Calculated properties

crystal & symmetry & method & result \\
\hline
CuNaI2Br6 & P-1, #2 & r2SCAN+rVV10 & electron effective mass along an axis tilted 7 degrees from [10−1] 0.70 m_0; me* at 8° from the (010) plane normal 4.5 m_0; electron effective mass along an axis tilted 18 degrees from [101] 26 m_0 \\
PbPaBr6 & R-3 & r2SCAN+rVV10 & conduction-band effective mass parallel to the ab plane 3.5 m_0; electron effective mass along c 2.8 m_0 \\
Sr2CoWO6 (strontium cobalt tungstate) & C2/m, #12 & r2SCAN+U & effective mass of electrons along the crystallographic b axis 0.98 m_0; electron effective mass at 19° from c* 1.9 m_0 \\
CsTiCl3 (cesium titanium trichloride) & C2/m, #12 & r2SCAN+U+rVV10 & effective mass of electrons along the crystallographic b axis 8.3 m_0; electron effective mass along a direction 2° from [100] 15 m_0 \\
AgInSn2Br6 & R3 & r2SCAN+rVV10 & conduction-band effective mass parallel to the ab plane 0.78 m_0; electron effective mass along c 0.75 m_0 \\
LaLi3Se3 & R-3, #148 & r²SCAN & conduction-band effective mass parallel to the ab plane 0.99 m_0; electron effective mass along c 7.8 m_0 \\
CrAlSe3 & P21/m, #11 & r2SCAN+rVV10 & mn* at 3° to the bc-plane normal 2.4 m_0; effective mass of electrons along the crystallographic b axis 2.5 m_0; electron effective mass along a direction 3° from [001] 22 m_0 \\
Pb4IF7 & Cmcm & r²SCAN & electron effective mass along the a axis 0.56 m_0; effective mass of electrons along the crystallographic b axis 0.60 m_0; electron effective mass along c 0.82 m_0 \\
VIn2O5 & Cmcm, #63 & r2SCAN+U & electron effective mass along the a axis 2.4 m_0; electron effective mass along c 11 m_0 \\
Mn3Cs2Br8 & C2/m, #12 & r2SCAN+U+rVV10 & effective mass of electrons along the crystallographic b axis 0.39 m_0; electron effective mass along the a axis 0.49 m_0; out-of-plane (⊥ ab) electron effective mass m* 0.52 m_0 \\
InFrP2S7 & C2, #5 & r2SCAN+rVV10 & effective mass of electrons along the crystallographic b axis 1.2 m_0; electron effective mass along a direction 11° from [100] 1.7 m_0; electron effective mass at 11° from c* 3.3 m_0 \\
C18H28N2O2 & P-1, #2 & r2SCAN+rVV10 & electron effective mass along a direction 3° from [100] 1.2 m_0; electron effective mass along a direction 12° from [001] 5.4 m_0; me* at 4° from the (010) plane normal 24 m_0 \\
BaZn2As2O8 & R-3, #148 & r²SCAN & conduction-band effective mass parallel to the ab plane 0.36 m_0; electron effective mass along c 0.49 m_0 \\
PaNaGeO5 & C2/c, #15 & r²SCAN & electron effective mass along c 25 m_0 \\
Ti6Mn2Sr7BaO24 & Amm2, #38 & r2SCAN+U & electron effective mass along the a axis 0.22 m_0; effective mass of electrons along the crystallographic b axis 2.8 m_0; electron effective mass along c 2.8 m_0 \\
AlSe2H & Pm, #6 & r2SCAN+rVV10 & electron effective mass at 4° from c* 0.50 m_0; electron effective mass along a direction 4° from [100] 1.7 m_0; effective mass of electrons along the crystallographic b axis 1.9 m_0 \\
InMnCs2Cl6 & R-3m, #166 & r2SCAN+U+rVV10 & conduction-band effective mass parallel to the ab plane 0.45 m_0; electron effective mass along c 0.47 m_0 \\
C22H13ClN2 & P-1, #2 & r2SCAN+rVV10 & electron effective mass along a direction 6° from [001] 1.7 m_0; electron effective mass along an axis tilted 19 degrees from [1−10] 16 m_0 \\
PdBaF4 & Fddd, #70 & r²SCAN & electron effective mass along c 4.7 m_0; electron effective mass along the a axis 8.5 m_0; effective mass of electrons along the crystallographic b axis 12 m_0 \\
PuKGe2Br8 & P-1, #2 & r2SCAN+rVV10 & electron effective mass at 3° from the b axis 12 m_0; electron effective mass along a direction 2° from [100] 26 m_0 \\
MnSbO2At & P21/m, #11 & r2SCAN+rVV10 & electron effective mass along a direction 18° from [001] 0.42 m_0; mn* at 18° to the bc-plane normal 1.0 m_0; effective mass of electrons along the crystallographic b axis 4.1 m_0 \\
C14H12CuN6NiO2 & C2/c & r2SCAN+rVV10 & mn* at 13° to the bc-plane normal 11 m_0 \\
Tl2SeBr4Cl2 & I4/mmm & r2SCAN+rVV10 & conduction-band effective mass parallel to the ab plane 0.37 m_0; electron effective mass along c 0.57 m_0 \\
PdTeO3 & P21/m, #11 & r2SCAN+rVV10 & electron effective mass along an axis tilted 3 degrees from [101] 0.36 m_0; electron effective mass along a direction 24° from [100] 0.76 m_0; effective mass of electrons along the crystallographic b axis 2.2 m_0 \\